Simulation summary

## DyTlTe2 (space group R-3m)
r²SCAN+rVV10 results
electron occupation of the 5p subshell per tellurium atom: 4.5
centroid of the occupied Te 5p PDOS (E_VBM = 0): -2.80 eV

## infinite-layer NiLaO2, 5 GPa
PBEsol+DMFT results
highest long-lived on-site d-electron moment in the paramagnetic (PM) phase: 0.783 Bohr magnetons
largest instantaneous d-electron local moment: 1.081 Bohr magnetons

## La4BCl4 (space group C2/m)
r²SCAN+rVV10 results
electron occupation of the 5d subshell per lanthanum atom: 2.0
DOS-weighted average of E − E_F over occupied La 5d states: -2.31 eV
electron occupation of the 4f subshell per lanthanum atom: 0.1
DOS-weighted average of E − E_F over occupied La 4f states: -2.41 eV
electron occupation of the 2p subshell per boron atom: 2.3
DOS-weighted average of E − E_F over occupied B 2p states: -1.02 eV

## SnAcLiSe3 (space group P21/m)
r²SCAN+rVV10 results
nearest-neighbour bond length d(Li–Se): 2.56 angstrom
nearest-neighbour bond length d(Sn–Se): 2.80 angstrom
nearest-neighbour bond length d(Ac–Se): 3.15 angstrom

## (C6H10N2)Cl2 (space group P-1)
r²SCAN+rVV10 results
ratio of bulk to shear moduli (K/G): 2.87
speed of sound (longitudinal): 4.56 km/s
sound velocity v_T (shear mode): 2.22 km/s
Debye velocity: 2.50 km/s
T_D: 351 K
minimum lattice thermal conductivity: 1.1 W/m-K

## MgK2B4N4H20 (space group I41/a)
r2SCAN results
slope of E_g versus pressure: 102 meV/GPa
theoretical bandgap volume deformation potential α_V: -1.46 eV
theoretical direct band gap deformation potential ∂E_g,dir/∂ln V: -1.60 eV
inverse volume compressibility: 14.4 GPa

## Pu3UNa4Se8 (space group R-3m)
r²SCAN+rVV10 results
net spin moment: 1.1 μB per atom

## carbon, chlorine hopping between interstitial positions, diamond-cubic, singly negative
RPA+ on r²SCAN's orbitals results
remark: The program warned of excitonic_instability at the lowest form or on the highest hop, so an electronic state may not be the lowest; At the highest saddle the closed shell isn't the lowest electronic state; If the spin changes on the way, to 2 unpaired electrons, the barrier in r2SCAN could be as low as 2.56 eV; If the spin changes on the way, to 2 unpaired electrons, the barrier in HSE06 could be as low as 2.89 eV; r2SCAN's own value at that k-point differs by 0.40 eV from that with the cell's usual sampling, so the defect's levels disperse or its state differs; not checked against measurements
E_mig for diffusion in three dimensions: 2.86 eV